r²SCAN with HSE06 band edges run on corundum-type Mg4Ta2O9, point defect Mg_Ta (remark: further charges may be stable) finished: luminescence band width at 300 K for capture of an electron by the defect with charge -2 = 0.70 eV
r²SCAN with HSE06 band edges run on Ge1 N6 Sr7 (space group No. 60), point defect C_N, 8d site (0.04, 0.4, 0.36) finished: PL FWHM (300 K, hole capture, initial charge -1) = 0.40 eV
r²SCAN with HSE06 band edges run on periclase (magnesium oxide), point defect Al_i (remark: further charges may be stable) finished: PL FWHM (300 K, hole capture, initial charge +2) = 0.95 eV
r²SCAN with HSE06 band edges run on Ba8 In8 O19 (space group No. 8), point defect V_O, Wyckoff position 4b at (0.22, 0.11, 0.26) (remark: further charges may be stable; Its formation energy is below zero at every Fermi level, so either the crystal takes up this defect in bulk, or a competing phase that would limit it isn't listed) finished: luminescence band width at 300 K for capture of an electron by the defect with charge +1 = 0.49 eV
r²SCAN with HSE06 band edges run on Hf7ZrO16 (space group P1), F on O's site, site 1a at 0.19 0.55 0.4 finished: PL FWHM (300 K, hole capture, initial charge 0) = 0.63 eV
r²SCAN+rVV10 with HSE06 band edges run on struvite (NH4MgPO4·6H2O), point defect Li_Mg (remark: further charges may be stable) finished: luminescence band width at 300 K for capture of an electron by the defect with charge 0 = 1.43 eV
r²SCAN with HSE06 band edges run on BaSr3O4 (space group Cmmm), Ba vacancy (remark: further charges may be stable) finished: luminescence band width at 300 K for capture of an electron by the defect with charge -1 = 0.52 eV
r²SCAN+rVV10 with HSE06 band edges run on CsYCdSe3 (space group Cmcm), Co on Y's site finished: luminescence band width at 300 K for capture of an electron by the defect with charge 0 = 0.43 eV
r²SCAN with HSE06 band edges run on sapphire (alumina), point defect Zn_i (remark: further charges may be stable) finished: PL FWHM (300 K, hole capture, initial charge 0) = 0.87 eV
r²SCAN with HSE06 band edges run on CaV2O6 (space group C2/m), Cl on O's site, site 4i at 0.09 0 0.73 finished: PL FWHM (300 K, hole capture, initial charge 0) = 0.61 eV
r²SCAN+rVV10 with HSE06 band edges run on Cd4 S1 Se3 (space group No. 31), point defect Fe_Cd, Wyck. 2a, frac. coords. 0 0.83 0.48 finished: PL FWHM (300 K, hole capture, initial charge 0) = 0.26 eV
r²SCAN with HSE06 band edges run on lanthanum vanadate (LaVO4) (space group No. 14), point defect Mo_V finished: PL FWHM (300 K, hole capture, initial charge 0) = 0.73 eV
HSE06 hybrid DFT run on InNbO4 (space group P2/c), Cl on O's site, site 4g at 0.24 0.12 0.6 finished: PL FWHM (300 K, hole capture, initial charge 0) = 0.66 eV
r²SCAN with HSE06 band edges run on Tb3CuSiSe7 (space group P63), Zr on Tb's site finished: PL FWHM (300 K, hole capture, initial charge 0) = 0.27 eV
r²SCAN with HSE06 band edges run on Ba1 O2 Se2 Sr1 Zn2 (space group No. 156), point defect Cr_Zn, Wyckoff 1c, x = 2/3, y = 1/3, z = 0.77 (remark: further charges may be stable) finished: PL FWHM (300 K, hole capture, initial charge 0) = 0.48 eV
r²SCAN+rVV10 with HSE06 band edges run on RbNaS (space group P4/nmm), Na on Rb's site finished: luminescence band width at 300 K for capture of an electron by the defect with charge +1 = 0.41 eV
r²SCAN with HSE06 band edges run on monoclinic AlNbO4 (space group C2/m), Ti on Nb's site (remark: further charges may be stable) finished: luminescence band width at 300 K for capture of an electron by the defect with charge 0 = 0.73 eV
r²SCAN with HSE06 band edges run on N3 Sr2 V1 (space group No. 15), point defect Ni_V (remark: further charges may be stable) finished: PL FWHM (300 K, hole capture, initial charge -2) = 0.41 eV
r²SCAN with HSE06 band edges run on Cd1 Cu2 S4 Si1 (space group No. 31), point defect Ni_Cu finished: luminescence band width at 300 K for capture of an electron by the defect with charge +1 = 0.23 eV
DD-RSH-CAM run on monoclinic ZrO2 (space group P21/c), C on Zr's site finished: luminescence band width at 300 K for capture of an electron by the defect with charge +1 = 0.78 eV
r²SCAN+rVV10 with HSE06 band edges run on antimony trisulfide (Sb2S3) (space group No. 12), point defect Te_Sb, Wyck. 4i, x/a = 0.13, y/b = 0, z/c = 0.49 finished: PL FWHM (300 K, hole capture, initial charge -1) = 0.33 eV
r²SCAN with HSE06 band edges run on Ca(OH)Cl (space group P63mc), interstitial O (remark: further charges may be stable) finished: PL FWHM (300 K, hole capture, initial charge -2) = 0.73 eV
r²SCAN with HSE06 band edges run on La4 O7 Se3 Si2 (space group No. 141), point defect F_O, Wyck. 32i, x/a = 0.12, y/b = 0.11, z/c = 0.04 finished: PL FWHM (300 K, hole capture, initial charge -1) = 0.63 eV
r²SCAN+rVV10 with HSE06 band edges run on smirnite (Bi2O2(TeO3)), point defect V_Te (remark: further charges may be stable) finished: PL FWHM (300 K, hole capture, initial charge -2) = 0.55 eV
r²SCAN with HSE06 band edges run on Zn4V2O9 (space group P21), F on O's site, site 2a at 0.01 0.18 0.08 finished: PL FWHM (300 K, hole capture, initial charge 0) = 0.71 eV
r²SCAN with HSE06 band edges run on wolframite-type ScNbO4 (space group P2/c), F on O's site, site 4g at 0.28 0.39 0.06 (remark: further charges may be stable) finished: PL FWHM (300 K, hole capture, initial charge 0) = 0.67 eV
r²SCAN with HSE06 band edges run on La2O2Se (space group P-3m1), Se on O's site finished: luminescence band width at 300 K for capture of an electron by the defect with charge +1 = 0.44 eV
r²SCAN with HSE06 band edges run on double perovskite Sr2SmSbO6, point defect Li_Sr finished: luminescence band width at 300 K for capture of an electron by the defect with charge 0 = 0.70 eV
r²SCAN with HSE06 band edges run on spinel zinc gallate, point defect Li_Zn finished: luminescence band width at 300 K for capture of an electron by the defect with charge 0 = 0.65 eV
r²SCAN with HSE06 band edges run on double perovskite barium magnesium tungstate (space group No. 225), point defect H_i (remark: further charges may be stable) finished: PL FWHM (300 K, hole capture, initial charge 0) = 0.67 eV
r²SCAN with HSE06 band edges run on bismuth orthoborate (BiBO3) (space group No. 14), point defect N_O, site multiplicity 4, Wyckoff letter e, coordinates 0.26 0.02 0.36 finished: luminescence band width at 300 K for capture of an electron by the defect with charge 0 = 0.69 eV
r²SCAN with HSE06 band edges run on Ca4 O5 Sr1 (space group No. 12), point defect V_Sr finished: luminescence band width at 300 K for capture of an electron by the defect with charge -1 = 0.61 eV